Q: What does r²SCAN give for PdCu14Al (Amm2)?
A: The distance to the convex hull is 35 meV atom⁻¹, the atomisation energy per atom is 3.97 eV per atom, the total density of states (TDOS) at EF is 0.29 per eV per atom, the band value of the electronic specific heat coefficient is 10.9 mJ/(mol K²) and the density is 8.96 g/cm³.

Q: What does r²SCAN give for Ca2Pd2Ga (Immm)?
A: The distance to the convex hull is 18 meV atom⁻¹, the atomisation energy per atom is 3.82 eV per atom, the total density of states (TDOS) at EF is 0.43 per eV per atom, the band value of the electronic specific heat coefficient is 5.05 mJ/(mol K²) and the density is 5.60 g/cm³.

Q: What does r²SCAN give for HfTiMnRu (F-43m)?
A: The distance to the convex hull is 110 meV atom⁻¹, the atomisation energy per atom is 5.54 eV per atom, the total density of states (TDOS) at EF is 0.69 per eV per atom, the band value of the electronic specific heat coefficient is 6.56 mJ/(mol K²), the density is 10.41 g/cm³ and the heat of formation with spin-orbit effects included is -0.399 eV per atom.

Task: estimate the r²SCAN result for SrCaPdCu (Amm2).
Answer: distance to the convex hull 30 meV atom⁻¹, atomisation energy per atom 3.34 eV per atom, total density of states (TDOS) at EF 0.43 per eV per atom, band value of the electronic specific heat coefficient 4.04 mJ/(mol K²) and density 4.83 g/cm³

Task: estimate the r²SCAN result for CaNiIn (Pnma).
Answer: distance to the convex hull 58 meV atom⁻¹, atomisation energy per atom 3.38 eV per atom, total density of states (TDOS) at EF 0.54 per eV per atom, band value of the electronic specific heat coefficient 3.81 mJ/(mol K²) and density 5.58 g/cm³

Task: estimate the r²SCAN result for Zr2BiSb2 (P4/mbm).
Answer: distance to the convex hull 98 meV atom⁻¹, atomisation energy per atom 4.30 eV per atom, total density of states (TDOS) at EF 0.48 per eV per atom, band value of the electronic specific heat coefficient 5.65 mJ/(mol K²), density 8.53 g/cm³ and heat of formation with spin-orbit effects included -0.560 eV per atom

Task: estimate the r²SCAN result for Rh6ZnP4 (P-6m2).
Answer: distance to the convex hull 73 meV atom⁻¹, atomisation energy per atom 5.03 eV per atom, total density of states (TDOS) at EF 0.39 per eV per atom, band value of the electronic specific heat coefficient 10.0 mJ/(mol K²) and density 8.97 g/cm³

Q: What does r²SCAN give for Ti5Al2 (C2/m)?
A: The distance to the convex hull is 39 meV atom⁻¹, the atomisation energy per atom is 4.65 eV per atom, the total density of states (TDOS) at EF is 0.69 per eV per atom, the band value of the electronic specific heat coefficient is 11.34 mJ/(mol K²) and the density is 4.16 g/cm³.

Q: What does r²SCAN give for Sr2CuAu6Si (R-3m)?
A: The distance to the convex hull is 72 meV atom⁻¹, the atomisation energy per atom is 3.76 eV per atom, the total density of states (TDOS) at EF is 0.36 per eV per atom, the band value of the electronic specific heat coefficient is 8.5 mJ/(mol K²), the density is 10.73 g/cm³ and the heat of formation with spin-orbit effects included is -0.490 eV per atom.

Q: What does r2SCAN+rVV10 give for BiTiS3 (Pnma)?
A: The distance to the convex hull is 36 meV atom⁻¹, the atomisation energy per atom is 4.36 eV per atom, the total density of states (TDOS) at EF is 0.21 per eV per atom, the band value of the electronic specific heat coefficient is 2.45 mJ/(mol K²), the density is 5.49 g/cm³ and the heat of formation with spin-orbit effects included is -0.974 eV per atom.

Task: estimate the r²SCAN result for Zr2MnAg (P4/mmm).
Answer: distance to the convex hull 69 meV atom⁻¹, atomisation energy per atom 4.43 eV per atom, total density of states (TDOS) at EF 0.65 per eV per atom, band value of the electronic specific heat coefficient 6.16 mJ/(mol K²) and density 7.40 g/cm³

Task: estimate the r²SCAN result for Ca3Zn2Al7 (R-3m).
Answer: distance to the convex hull 22 meV atom⁻¹, atomisation energy per atom 3.18 eV per atom, total density of states (TDOS) at EF 0.35 per eV per atom, band value of the electronic specific heat coefficient 10.0 mJ/(mol K²) and density 3.08 g/cm³

Task: estimate the r²SCAN result for Mn2Pu3N6 (I4/mmm).
Answer: distance to the convex hull 0.0 meV atom⁻¹, atomisation energy per atom 5.28 eV per atom, total density of states (TDOS) at EF 0.68 per eV per atom, band value of the electronic specific heat coefficient 17.7 mJ/(mol K²), density 11.57 g/cm³ and heat of formation with spin-orbit effects included -1.214 eV per atom

Q: What does r²SCAN give for YPt (Cmcm)?
A: The distance to the convex hull is 10 meV atom⁻¹, the atomisation energy per atom is 6.24 eV per atom, the total density of states (TDOS) at EF is 0.68 per eV per atom, the band value of the electronic specific heat coefficient is 3.20 mJ/(mol K²), the density is 10.65 g/cm³ and the heat of formation with spin-orbit effects included is -1.308 eV per atom.
Measurements on YPt (phase not stated) find a formation enthalpy of -208 kJ/mol, or -1.078 eV/atom (298 K, high temperature calorimetry).

Q: What does r²SCAN give for CrMnP2 (Pmc2_1)?
A: The distance to the convex hull is 23 meV atom⁻¹, the atomisation energy per atom is 3.91 eV per atom, the total density of states (TDOS) at EF is 0.46 per eV per atom, the band value of the electronic specific heat coefficient is 4.32 mJ/(mol K²) and the density is 5.01 g/cm³.

Task: estimate the r2SCAN+rVV10 result for CuAuBi (P-3m1).
Answer: distance to the convex hull 84 meV atom⁻¹, atomisation energy per atom 3.45 eV per atom, total density of states (TDOS) at EF 0.31 per eV per atom, band value of the electronic specific heat coefficient 2.22 mJ/(mol K²), density 12.61 g/cm³ and heat of formation with spin-orbit effects included 0.053 eV per atom

Task: estimate the r²SCAN result for Pd6PtAu2 (C2/m).
Answer: distance to the convex hull 16 meV atom⁻¹, atomisation energy per atom 4.17 eV per atom, total density of states (TDOS) at EF 1.11 per eV per atom, band value of the electronic specific heat coefficient 23.49 mJ/(mol K²), density 14.58 g/cm³ and heat of formation with spin-orbit effects included -0.055 eV per atom

Q: What does r²SCAN give for Cr3Co13 (Amm2)?
A: The distance to the convex hull is 132 meV atom⁻¹, the atomisation energy per atom is 4.36 eV per atom, the total density of states (TDOS) at EF is 0.67 per eV per atom, the band value of the electronic specific heat coefficient is 25.1 mJ/(mol K²) and the density is 8.50 g/cm³.

Q: What does r2SCAN+rVV10 give for LaYRu (I4mm)?
A: The distance to the convex hull is 79 meV atom⁻¹, the atomisation energy per atom is 5.31 eV per atom, the total density of states (TDOS) at EF is 0.47 per eV per atom, the band value of the electronic specific heat coefficient is 3.30 mJ/(mol K²) and the density is 6.77 g/cm³.

Q: What does r²SCAN give for Cu2HgSnSe3S (Cm)?
A: The distance to the convex hull is 11 meV atom⁻¹, the atomisation energy per atom is 3.10 eV per atom, the total density of states (TDOS) at EF is 0.006 per eV per atom, the band value of the electronic specific heat coefficient is 0.120 mJ/(mol K²), the density is 6.24 g/cm³ and the heat of formation with spin-orbit effects included is -0.346 eV per atom.

Task: estimate the r²SCAN result for Ir2Al5 (Cccm).
Answer: distance to the convex hull 58 meV atom⁻¹, atomisation energy per atom 5.36 eV per atom, total density of states (TDOS) at EF 0.22 per eV per atom, band value of the electronic specific heat coefficient 3.71 mJ/(mol K²), density 8.25 g/cm³ and heat of formation with spin-orbit effects included -0.744 eV per atom

Task: estimate the r²SCAN result for AgAu5Sn (C2/c).
Answer: distance to the convex hull 67 meV atom⁻¹, atomisation energy per atom 3.33 eV per atom, total density of states (TDOS) at EF 0.25 per eV per atom, band value of the electronic specific heat coefficient 4.13 mJ/(mol K²), density 15.21 g/cm³ and heat of formation with spin-orbit effects included -0.001 eV per atom

Task: estimate the r²SCAN result for Mg2AgAl (Amm2).
Answer: distance to the convex hull 43 meV atom⁻¹, atomisation energy per atom 2.56 eV per atom, total density of states (TDOS) at EF 0.30 per eV per atom, band value of the electronic specific heat coefficient 2.84 mJ/(mol K²) and density 4.02 g/cm³

Q: What does r²SCAN give for Mg2IrZn (Cmcm)?
A: The distance to the convex hull is 0.0 meV atom⁻¹, the atomisation energy per atom is 3.41 eV per atom, the total density of states (TDOS) at EF is 0.32 per eV per atom, the band value of the electronic specific heat coefficient is 3.04 mJ/(mol K²), the density is 7.69 g/cm³ and the heat of formation with spin-orbit effects included is -0.395 eV per atom.

Q: What does r²SCAN give for Ba6Pt3Ag (P2_1/m)?
A: The distance to the convex hull is 31 meV atom⁻¹, the atomisation energy per atom is 3.86 eV per atom, the total density of states (TDOS) at EF is 0.64 per eV per atom, the band value of the electronic specific heat coefficient is 15.0 mJ/(mol K²), the density is 6.57 g/cm³ and the heat of formation with spin-orbit effects included is -0.601 eV per atom.

Task: estimate the r2SCAN+rVV10 result for HgVSe2 (P63/mmc).
Answer: distance to the convex hull 80 meV atom⁻¹, atomisation energy per atom 3.39 eV per atom, total density of states (TDOS) at EF 0.24 per eV per atom, band value of the electronic specific heat coefficient 2.24 mJ/(mol K²), density 7.60 g/cm³ and heat of formation with spin-orbit effects included -0.604 eV per atom

Q: What does r²SCAN give for Y3Ni7Rh2 (R-3m)?
A: The distance to the convex hull is 71 meV atom⁻¹, the atomisation energy per atom is 5.04 eV per atom, the total density of states (TDOS) at EF is 0.90 per eV per atom, the band value of the electronic specific heat coefficient is 25.4 mJ/(mol K²) and the density is 8.25 g/cm³.

Q: What does r²SCAN give for ScSn2 (Cmcm)?
A: The distance to the convex hull is 0.0 meV atom⁻¹, the atomisation energy per atom is 3.99 eV per atom, the total density of states (TDOS) at EF is 0.42 per eV per atom, the band value of the electronic specific heat coefficient is 2.94 mJ/(mol K²), the density is 6.62 g/cm³ and the heat of formation with spin-orbit effects included is -0.472 eV per atom.

Q: What does r²SCAN give for PrPdSb (P63/mmc) (remark: 4f levels left out)?
A: The distance to the convex hull is 16 meV atom⁻¹, the total density of states (TDOS) at EF is 0.33 per eV per atom, the band value of the electronic specific heat coefficient is 2.37 mJ/(mol K²), the density is 8.22 g/cm³ and the heat of formation with spin-orbit effects included is -1.187 eV per atom.

Q: What does r²SCAN give for SrPd (Cmcm)?
A: The distance to the convex hull is 0.0 meV atom⁻¹, the atomisation energy per atom is 3.55 eV per atom, the total density of states (TDOS) at EF is 0.24 per eV per atom, the band value of the electronic specific heat coefficient is 1.14 mJ/(mol K²) and the density is 5.94 g/cm³.

Task: estimate the r²SCAN result for RhPd5In6 (Cmmm).
Answer: distance to the convex hull 15 meV atom⁻¹, atomisation energy per atom 3.91 eV per atom, total density of states (TDOS) at EF 0.36 per eV per atom, band value of the electronic specific heat coefficient 10.1 mJ/(mol K²) and density 10.61 g/cm³

Task: estimate the r²SCAN result for BaNiPdGa (R3m).
Answer: distance to the convex hull 53 meV atom⁻¹, atomisation energy per atom 3.90 eV per atom, total density of states (TDOS) at EF 0.53 per eV per atom, band value of the electronic specific heat coefficient 5.00 mJ/(mol K²) and density 6.91 g/cm³